Calculated properties

Ga₂AlPAs₂ [Pm] by PBEsol -> unit cell volume (Z = 2) 262.7 Å³
Zr₂AuNiCu₂In₂ [P4̄m2] by PBEsol -> unit cell volume 132.2 Å³, number of formula units Z 1
Ba₂SrCa₃Mg₆ [C2/m] by PBEsol -> unit cell volume (Z = 2) 812.3 Å³
Ca₂Pt₄AgSb₃ [P4̄m2] by r²SCAN -> unit cell volume (Z = 1) 219.7 Å³, volume per atom 21.97 Å³
La₄ZrPb₃O₄ [I4mm] by HSE12s+SOC -> unit cell volume 583.7 Å³, number of formula units Z 2, volume per atom 24.32 Å³
ordered CdS₀.₅Se₀.₅ [P4̄m2] by MACE-MPA-0 (machine-learned potential) -> unit cell volume (4 atoms) 112.8 Å³
KBiVCl₆ [P3̄1c] by r2SCAN+U+rVV10 -> unit cell volume (Z = 2) 522.2 Å³
Ti₄InN₂S [Amm2] by r²SCAN -> unit cell volume 212.0 Å³, number of atoms in the cell 16
PbNi₂F₆ [P3̄1m] by SevenNet-l3i5 (machine-learned potential) -> unit cell volume 132.6 Å³, number of formula units Z 1, volume per atom 14.74 Å³
KSbI₄ [C2/m] by PBEsol+D3 -> unit cell volume (Z = 2) 465.1 Å³, volume per atom 38.76 Å³
TiPdGe₂ [Pmn2₁] by AM05 -> unit cell volume 124.6 Å³, number of atoms in the cell 8, volume per atom 15.58 Å³
CdInPSe [R3m] by rMS-RPBEl -> unit cell volume (hexagonal axes) 334.2 Å³, number of formula units Z 3
akimotoite (MgSiO₃) by PET-OMat-S (machine-learned potential) -> unit cell volume (hexagonal axes, 30 atoms) 272.1 Å³, volume per atom 9.070 Å³
Ba₂Ca₂Sb₂S [I4/mmm] by r2SCAN+rVV10 -> unit cell volume 489.2 Å³, number of atoms in the cell 14, volume per atom 34.94 Å³
BaV6O11 [P63/mmc] by vdW-DF-cx -> unit cell volume 371.5 Å³, number of atoms in the cell 36
monoclinic AlNbO₄ by PBEsol -> unit cell volume (Z = 4) 281.9 Å³, volume per atom 11.74 Å³
NiCo₅ [P2/m] by HISS (remark: doubtful: the cell isn't fully relaxed) -> unit cell volume (6 atoms) 72.39 Å³, volume per atom 12.07 Å³
Li₂Ag₄Be₃Ge₃S₁₂ [Pc] by HSE06 -> unit cell volume (48 atoms) 937.0 Å³, volume per atom 19.52 Å³
skutterudite CoP₃ by PBEsol -> unit cell volume 446.1 Å³, number of formula units Z 8
Cs₂Sc₇CCl₁₈ [R3̄] by r2SCAN+rVV10 -> unit cell volume (hexagonal axes, 84 atoms) 2030 Å³
NaSc2PS2 [P-3m1] by r2SCAN+rVV10 -> unit cell volume (Z = 1) 116.9 Å³
Zr₃Ta₂N₄ [P6₃/mmc] by r²SCAN -> unit cell volume (Z = 2) 224.8 Å³
TlTiSbO₆ [P312] by r²SCAN -> unit cell volume (Z = 1) 110.4 Å³
Hf₂TiTe₆ [P3̄m1] by vdW-DF3-opt1 -> unit cell volume (Z = 1) 253.5 Å³
LaHf2Ga2 [I4/mmm] by SG4 -> unit cell volume (10 atoms) 225.0 Å³, volume per atom 22.50 Å³
Bi₂Sb₂TeSe₅S₂ [Cm] by r2SCAN+rVV10 -> unit cell volume 668.9 Å³, number of formula units Z 2
NbSiC₂ [P6₃mc] by PET-OMAD-S (machine-learned potential) -> unit cell volume (Z = 2) 97.49 Å³
YAlSn [Cmcm] by r²SCAN -> unit cell volume (Z = 4) 283.4 Å³, volume per atom 23.62 Å³
SrLaTiO4 [I4mm] by r²SCAN -> unit cell volume 192.6 Å³, number of atoms in the cell 14, volume per atom 13.76 Å³
BiCrO₄F [P2₁/c] by r2SCAN+U -> unit cell volume (28 atoms) 396.2 Å³
Na2Zn2SiSe [P4mm] by MACE-MPA-0 (machine-learned potential) -> unit cell volume (Z = 1) 126.1 Å³, volume per atom 21.01 Å³
RbLaSi₄ [Pmmm] by PBEsol -> unit cell volume 155.9 Å³, number of formula units Z 1